Calculations on ScZr₅Ru₆ in Cmmm, orthorhombic with r²SCAN yield an absorption of a small sphere in water (400 to 700 nm) of 10 μm²/μm³ and an absorption of a small sphere in water (700 to 1350 nm) of 4.5 μm²/μm³. Calculations on MgZrPt in Pnma, orthorhombic with r²SCAN yield a states at the Fermi level of 0.64 per eV per atom.